First-principles data

r2SCAN run on Nb2TiC3 in Immm finished: magnetic moment = 0.00 μB per formula unit
r2SCAN run on CrGdC2 in P63/mmc finished: magnetic moment = 0.00 μB per formula unit
r2SCAN run on Th2AsH3 in P-3m1 finished: magnetic moment = 0.00 μB per formula unit
r2SCAN run on Pt3Co in Cmmm finished: magnetic moment = 3.14 μB per formula unit
HSE06 run on MgZn4Se5 in P3m1 finished: magnetic moment = 0.00 μB per formula unit
r2SCAN+U run on βII-FeLi2SiO4 finished: magnetic moment = 0.00 μB per formula unit
r2SCAN run on Tl7Se2Br3 in P21/m finished: magnetic moment = 0.00 μB per formula unit
r2SCAN run on GaNi6Fe3 in P21/m finished: magnetic moment = 12.17 μB per formula unit
r2SCAN+D4 run on L12 Rh3Sc finished: magnetic moment = 0.00 μB per formula unit
r2SCAN run on Nd2LiHO3 in Immm (remark: 4f moments left out) finished: magnetic moment = 0.00 μB per formula unit
PBEsol run on Mn2CaSrO6 in Fm-3m (remark: not the ground state) finished: magnetic moment = 6.0 μB per formula unit
r2SCAN+rVV10 run on Cr3Sr2As2O2 in I-4m2 (remark: another spin order may be lower) finished: magnetic moment = 3.14 μB per formula unit
PBE run on V4Si3Sb5 in P-4m2 finished: magnetic moment = 0.00 μB per formula unit
r2SCAN run on Co15La2Li2 in R-3m finished: magnetic moment = 24.55 μB per formula unit
LDA (VWN) run on Sn2PdGd in P4/nmm (remark: another spin order may be lower) finished: magnetic moment = 7.06 μB per formula unit
r2SCAN run on SiO2 in P6/mmm finished: magnetic moment = 0.00 μB per formula unit